First-principles data

crystal & space group & method & minimum optical phonon frequency ω_min at the Γ point (imaginary modes negative) [cm^-1] & relative permittivity εr (electronic contribution, averaged over directions) & long-wavelength refractive index n∞ averaged over polarisation directions & birefringence (ne − no) \\
\hline
SrBi₂O₆ & P3̄1m, #162 & PBEsol & 80.81 & 4.456 & 2.111 & -0.338 \\